DFT results

According to DFT (r2SCAN), CoBiAs (P21/c) has a unit cell volume of 226.4 Å³, a number of atoms in the cell of 12 and a volume per atom of 18.87 Å³.
At the DFT (PBEsol) level, CaLaPt (Cmcm) shows a unit-cell volume of 361.4 Å³ and a number of atoms in the cell of 12.
According to PET-MAD-S 1.6+D3(BJ) (machine-learned potential), wurtzite cadmium(II) selenide has a cell volume of 113.4 Å³ and a number of atoms in the cell of 4.
According to PET-OMAD-S (machine-learned potential), ZrMo₃N₄ (P3̄m1) has a unit cell volume (8 atoms) of 82.24 Å³.